DFT results

Calculations on CsCl-type ZrRh with PET-OMat-S (machine-learned potential) yield a volume of the conventional unit cell of 35.75 Å³, a number of formula units Z of 1 and a volume per atom of 17.88 Å³.
With r2SCAN meta-GGA, we obtain for YNi₂Al₉ (space group I4₁/amd) a volume of the conventional unit cell of 753.1 Å³, a number of atoms in the cell of 48 and a volume per atom of 15.69 Å³.
Calculations on H4PF (space group P-43m) with r2SCAN meta-GGA yield a volume of the conventional unit cell (6 atoms) of 52.42 Å³.
Calculations on PtPbBi (space group P2/m) with r2SCAN meta-GGA yield a volume of the conventional unit cell (6 atoms) of 160.6 Å³.
With DFT (PBE), we obtain for double perovskite Ba₂CuWO₆ a volume of the conventional unit cell of 277.8 Å³ and a number of atoms in the cell of 20.
Calculations on RuSbBr6 (space group P-31m) with PBE+D3(BJ) yield a volume of the conventional unit cell of 246.4 Å³, a number of atoms in the cell of 8 and a volume per atom of 30.79 Å³.
Calculations on K₄AgAuSbAs (space group Cm) with PET-MAD-S 1.6 (machine-learned potential) yield a volume of the conventional unit cell of 509.6 Å³ and a number of atoms in the cell of 16.
With r2SCAN meta-GGA, we obtain for Rb3NdV2O8 (space group P-3m1) a volume of the conventional unit cell (14 atoms) of 255.5 Å³.
Calculations on Ho8Th (space group I4/mmm) with r2SCAN meta-GGA yield a volume of the conventional unit cell (Z = 2) of 565.4 Å³.
With MACE-MPA-0 (machine-learned potential), we obtain for ZrRuGe2Si2 (space group C2) a volume of the conventional unit cell (Z = 2) of 187.9 Å³ and a volume per atom of 15.66 Å³.
With DFT (PBE), we obtain for Nb (space group Im-3m) a volume of the conventional unit cell (2 atoms) of 36.24 Å³.
Calculations on TiNbSe (space group P4/nmm) with rVV10 yield a volume of the conventional unit cell (6 atoms) of 115.3 Å³.
Calculations on Sc₄InSe₆ (space group Cmcm) with r2SCAN meta-GGA yield a volume of the conventional unit cell of 1034 Å³, a number of atoms in the cell of 44 and a volume per atom of 23.50 Å³.
With r2SCAN meta-GGA, we obtain for NaInTeSe (space group I2₁2₁2₁) a volume of the conventional unit cell of 542.2 Å³ and a number of formula units Z of 4.
Calculations on SnO2 (space group P63/mmc) with DFT (PBE) yield a volume of the conventional unit cell (Z = 4) of 354.0 Å³.
Calculations on Pt3ZnO6 (space group Cmmm) with PET-OMat-S+D3(BJ) (machine-learned potential) yield a volume of the conventional unit cell of 227.1 Å³ and a number of formula units Z of 2.
Calculations on TaFe₂B₄ (space group Immm) with SevenNet-0 (machine-learned potential) yield a volume of the conventional unit cell (Z = 2) of 122.5 Å³.
Calculations on Cs₂K₄Fe₂O₅ (space group C2/m) with DFT (PBE) yield a volume of the conventional unit cell of 569.7 Å³ and a number of formula units Z of 2.
With SevenNet-0 (machine-learned potential), we obtain for HfPt₅ (space group Cmmm) a volume of the conventional unit cell of 195.8 Å³ and a number of formula units Z of 2.
With r2SCAN meta-GGA, we obtain for ordered AlAs₀.₅Sb₀.₅ (space group R3m) a volume of the conventional unit cell (hexagonal axes, 24 atoms) of 626.1 Å³.
Calculations on MgZnSSe (space group P3m1) with DFT (PBEsol) yield a volume of the conventional unit cell of 269.6 Å³ and a number of formula units Z of 3.
With r2SCAN+rVV10, we obtain for KGdGeSe4 (space group P21) a volume of the conventional unit cell of 395.8 Å³ and a number of formula units Z of 2.
With PET-OMat-S+D3(BJ) (machine-learned potential), we obtain for AuGaSe₂ (space group Ibam) a volume of the conventional unit cell (16 atoms) of 354.7 Å³.
With r2SCAN meta-GGA, we obtain for Au₃P₃H₄ (space group C2/c) a volume of the conventional unit cell of 892.8 Å³ and a number of atoms in the cell of 40.
Calculations on B2AsSb (space group P-4m2) with rev-vdW-DF2 yield a volume of the conventional unit cell of 64.09 Å³ and a number of formula units Z of 1.
Calculations on HfPtSi (space group P2₁/m) with DFT (PBEsol) yield a volume of the conventional unit cell of 284.7 Å³ and a number of formula units Z of 6.
With HSE06 hybrid DFT, we obtain for Ag₂Au₄Ga₃Al₃O₁₂ (space group P2/m) a volume of the conventional unit cell of 277.7 Å³ and a number of formula units Z of 1.
With r2SCAN+rVV10, we obtain for Pd(NH₃)₂(NO₂)₂ (space group P-1) a volume of the conventional unit cell of 143.2 Å³, a number of formula units Z of 1 and a volume per atom of 9.550 Å³.
With r2SCAN meta-GGA, we obtain for ordered RaHf₀.₅Ti₀.₅O₃ (space group Fm-3m) a volume of the conventional unit cell (40 atoms) of 563.6 Å³.
With DFT (PBEsol), we obtain for Cs₂LiInI₆ (space group P4/mmm) a volume of the conventional unit cell (Z = 1) of 410.2 Å³.
With PET-MAD-S 1.6+D3(BJ) (machine-learned potential), we obtain for InGaSeTe (space group Cm) a volume of the conventional unit cell of 478.0 Å³ and a number of atoms in the cell of 16.
With DFT (PBE), we obtain for ordered RuP₀.₅Sb₀.₅ (space group Pmn2₁) a volume of the conventional unit cell of 127.3 Å³ and a number of atoms in the cell of 8.